| compound | space group | case | method | maximum power factor divided by relaxation time at room temperature [×10¹⁰ W/(m K² s)] | maximum power factor divided by relaxation time at 600 K [×10¹⁰ W/(m K² s)] | maximum power factor divided by relaxation time at 900 K [×10¹⁰ W/(m K² s)] |
|---|---|---|---|---|---|---|
| chalcopyrite Ga2AsP | I-42d | holes | r2SCAN + SOC | 11 | 36 | 69 |